{"compound": "Y2RhAl8 intermetallic", "space_group": "#123", "system": "neutral He_i, 33-atom cell, from the pure elements", "method": "DFT (PBEsol)", "defect formation energy [eV]": 1.27}
{"compound": "β-Nb2C", "space_group": "P-31m", "system": "neutral C vacancy, C-rich", "method": "DFT (r2SCAN)", "defect formation energy [eV]": 2.71}
{"compound": "TiCu4ZnAl2 intermetallic", "space_group": "#123", "system": "neutral V_Cu, 32-atom cell, from the pure elements", "method": "vdW-DF2", "remark": "doubtful: it includes the strain energy of another functional's geometry", "defect formation energy [eV]": 0.12}
{"compound": "NbWS3Te", "space_group": "#6", "system": "neutral V_W, 36-atom cell, from the pure elements", "method": "DFT (r2SCAN)", "remark": "doubtful: it includes the strain energy of another functional's geometry", "defect formation energy [eV]": 4.05}
{"compound": "ZnNi2S4", "space_group": "Fd-3m", "system": "neutral Zn vacancy, Zn-rich", "method": "DFT (r2SCAN)", "defect formation energy [eV]": 2.32}
{"compound": "cadmium beryllium telluride Cd3BeTe4", "space_group": "#121", "system": "neutral V_Te, Te-rich", "method": "r2SCAN+rVV10", "defect formation energy [eV]": 2.62}
{"compound": "Ta6NbVC4", "space_group": "P3m1", "system": "neutral V-on-Nb antisite, 48-atom cell, from the pure elements", "method": "r2SCAN+D3(BJ)-ATM", "remark": "doubtful: it includes the strain energy of another functional's geometry", "defect formation energy [eV]": 0.32}
{"compound": "niobium ruthenium aluminum carbide Nb8RuAl3C4", "space_group": "#44", "system": "neutral Ru_i, 32-atom cell, from the pure elements", "method": "DFT (PBEsol)", "defect formation energy [eV]": 0.40}